Calculated properties

Q: What does r²SCAN+rVV10 give for the orthorhombic Si₂N₂O (110)/rhombohedral Sb₂TeSe₂ (0001) interface?
A: The work of separation is 0.477 J/m² and the shortest distance across is 2.64 Å.

Q: What does r²SCAN+rVV10 give for the rhombohedral GaBO₃ (101̄1)/tetragonal ZnF₂ (100) interface?
A: The work of separation is 0.80 J/m², the shortest distance across is 1.82 Å and the interface dipole is -0.86 eV.

Q: What does r²SCAN+rVV10 give for a Be (0001) coating on fluorite-structured NiSi₂ (110)?
A: The work of separation is 2.52 J/m², the work of adhesion (at most twice the metal's surface energy) is 2.52 J/m², the contact angle is 75 degrees and the spacing is 1.93 Å.

Task: estimate the r²SCAN+rVV10 result for Fm-3m Au(110) on I-42d CdGeAs2(110) (remark: this method failed a lab check: work of separation).
Answer: work of separation 1.45 J/m²

Q: What does r²SCAN+rVV10 give for the chalcopyrite MgGeP₂ (001)/orthorhombic CaZrO₃ (010) interface?
A: The work of separation is 1.30 J/m², the shortest distance across is 1.75 Å and the interface dipole is 3.09 eV.

Q: What does r²SCAN+rVV10 give for a Bi (0001) coating on Ti-terminated 312 MAX-structured Ti₃AlC₂ (0001)?
A: The work of separation is 1.84 J/m², the work of adhesion (at most twice the metal's surface energy) is 0.62 J/m², the contact angle is 0 degrees and the spacing is 2.45 Å.

Task: estimate the r²SCAN+rVV10 result for the bcc Li (110)/orthorhombic CoGe₂ (110) interface.
Answer: work of separation 2.17 J/m², shortest distance across 2.45 Å and contact potential -1.40 eV

Task: estimate the r²SCAN+rVV10 result for a CuPd (110) coating on TiO₂ (101) (rutile type) (remark: this method failed a lab check: a work of adhesion's change between two substrates).
Answer: work of separation 1.23 J/m², work of adhesion (at most twice the metal's surface energy) 1.23 J/m² and contact angle 112 degrees

Q: What does r²SCAN+rVV10 give for F-43m GaP(111)B on P-6m2 GaSe(0001)?
A: The work of separation is 0.385 J/m², the shortest distance across is 2.54 Å and the interface dipole is 0.851 eV.

Q: What does r²SCAN+rVV10 give for a CuAu (101) coating on Ca-terminated orthorhombic perovskite-structured CaSnO₃ (010) (remark: this method failed a lab check: a work of adhesion's change between two substrates)?
A: The work of separation is 0.93 J/m², the work of adhesion (at most twice the metal's surface energy) is 0.93 J/m² and the contact angle is 110 degrees.

Q: What does r²SCAN+rVV10 give for the orthorhombic Nb₅B₆ (010)/cubic SrSe (100) interface (remark: this method failed a lab check: work of separation)?
A: The work of separation is 1.17 J/m².

Task: estimate the r²SCAN+rVV10 result for Ia-3 Mg3P2(110) on Fd-3m CoCr2O4(110).
Answer: work of separation 2.00 J/m², shortest distance across 1.98 Å and interface dipole -0.49 eV